monoclinic PbHg2O4 in C2/m by r2SCAN → conventional cell volume (14 atoms) 219.4 Å³
ilmenite-type calcium tin oxide by MACE-MPA-0 (machine-learned potential) → cell volume (hexagonal axes, 30 atoms) 415.6 Å³